Calculated properties

formula  symmetry  case  theory  result
tetragonal Ti2Ni9Sb  #123  -  r2SCAN meta-GGA  reflectance (450 nm) 62 %; reflectance (550 nm) 62 %; reflectance (633 nm) 64 %; reflectance (650 nm) 64 %
tetragonal CuMg2GaS4  #121  negative charge carriers (e⁻)  r²SCAN with spin–orbit coupling  highest power factor over relaxation time (with a coefficient of at least 100 microvolt per K, 300 K) 2.0 ×10¹⁰ W/(m K² s); highest power factor over relaxation time (with a coefficient of at least 100 microvolt per K, 600 K) 5.4 ×10¹⁰ W/(m K² s); highest power factor over relaxation time (with a coefficient of at least 100 microvolt per K, 900 K) 21 ×10¹⁰ W/(m K² s)
trigonal Sc3Pd4Al2  #164  -  r2SCAN meta-GGA  energy of formation -0.86 eV per atom
orthorhombic NaLiPbCl4  #74  -  r²SCAN+rVV10 shifted to the HSE06 gap  onset of direct absorption at 1 per μm 4.81 eV; calculated onset above band gap 0.32 eV; onset of direct absorption at 10 per μm 5.08 eV; direct absorption at 589 nm 0.00 per μm; efficiency of an ideal solar cell 0.5 μm thick by direct absorption 0.0 %